* ordered Rb0.5Li0.5GdS2 [Cmcm]: r²SCAN energy above hull 0.0 meV/atom, cohesive energy 4.87 eV/atom, density 4.52 g/cm³
* ZnSO4 [F-43m]: r²SCAN energy above hull 97 meV/atom, cohesive energy 4.10 eV/atom, density 2.27 g/cm³ [experimental value: ZnSO4 (Pnma): cohesive energy 4.1267 eV per atom (atomisation enthalpy at 298 K); ZnSO4 (zinkosite, Pnma): density 3.883 g/cm³ (298 K)]
* Li4TiOsO6 [C2]: r²SCAN energy above hull 41 meV/atom, cohesive energy 5.26 eV/atom, density 5.65 g/cm³, formation energy with spin-orbit coupling -2.243 eV/atom
* K2YNb5O15 [Cmmm]: r²SCAN energy above hull 17 meV/atom, cohesive energy 6.48 eV/atom, density 4.69 g/cm³
* Rb2KTiCl6 [Immm]: r2SCAN+U+rVV10 energy above hull 21 meV/atom, density 2.61 g/cm³
* ZnAlAsSe [R3m]: r²SCAN energy above hull 1 meV/atom, cohesive energy 3.35 eV/atom, density 4.49 g/cm³
* K9Y3Si12O32F2 [P-1]: r²SCAN energy above hull 0.0 meV/atom, cohesive energy 5.95 eV/atom, density 2.86 g/cm³
* CaAgTeF [P4/nmm]: r²SCAN energy above hull 38 meV/atom, cohesive energy 4.10 eV/atom, density 5.87 g/cm³, formation energy with spin-orbit coupling -2.070 eV/atom
* Ba2Fe(BO3)2 [P-1]: r2SCAN+U energy above hull 0.0 meV/atom, density 5.28 g/cm³
* BaCd2CoF8 [P2/m]: r2SCAN+U energy above hull 94 meV/atom, density 5.30 g/cm³
* Tl2Cr2GeS6 [C2/m]: r²SCAN energy above hull 40 meV/atom, cohesive energy 3.70 eV/atom, density 5.30 g/cm³, formation energy with spin-orbit coupling -0.698 eV/atom
* Rb2TeSe2 [Cmc21]: r2SCAN+rVV10 energy above hull 0.0 meV/atom, cohesive energy 2.91 eV/atom, density 4.40 g/cm³, formation energy with spin-orbit coupling -0.990 eV/atom
* Ca2(SO3)(SO4) [P-1]: r²SCAN energy above hull 96 meV/atom, cohesive energy 5.02 eV/atom, density 2.96 g/cm³
* Ba2BiNbO6 [R-3]: r²SCAN energy above hull 22 meV/atom, cohesive energy 5.68 eV/atom, density 7.08 g/cm³, formation energy with spin-orbit coupling -2.644 eV/atom
* Mg2CrF6 [P4_2/mnm]: r2SCAN+U energy above hull 33 meV/atom, density 3.47 g/cm³
* alpha-UO2(OH)2: r2SCAN+rVV10 energy above hull 0.0 meV/atom, cohesive energy 5.47 eV/atom, density 6.87 g/cm³, formation energy with spin-orbit coupling -2.333 eV/atom [experimental value: density 6.73 g/cm³ (α), formation enthalpy -1534.1 kJ/mol, or -2.2714 eV/atom (α, orthorhombic, 298.15 K, average of solubility-derived and hydration-enthalpy-extrapolated values)]
* ZnH2P2O7 [C2/c]: r²SCAN energy above hull 0.0 meV/atom, cohesive energy 4.68 eV/atom, density 3.29 g/cm³
* Ce2I3Br2 [C2/m]: r2SCAN+U energy above hull 14 meV/atom, density 5.17 g/cm³
* Ce2Sc2Si2O [I4/mmm]: r²SCAN energy above hull 0.0 meV/atom, cohesive energy 5.55 eV/atom, density 5.01 g/cm³
* Sr4TiMo3O12 [P2/m]: r2SCAN+U energy above hull 1 meV/atom, density 5.78 g/cm³
* KSr2OsO5 [Immm]: r²SCAN energy above hull 0.0 meV/atom, cohesive energy 5.19 eV/atom, density 5.90 g/cm³, formation energy with spin-orbit coupling -2.214 eV/atom
* Ho(TeO3)Cl [Pnma]: r²SCAN (remark: 4f levels left out) energy above hull 0.0 meV/atom, density 5.40 g/cm³, formation energy with spin-orbit coupling -2.352 eV/atom
* C12H13CdCl2N5 [P-1]: r2SCAN+rVV10 energy above hull 217 meV/atom, cohesive energy 4.71 eV/atom, density 1.97 g/cm³
* Li3TlTiS4 [P-43m]: r2SCAN+rVV10 energy above hull 75 meV/atom, cohesive energy 4.01 eV/atom, density 2.97 g/cm³, formation energy with spin-orbit coupling -1.276 eV/atom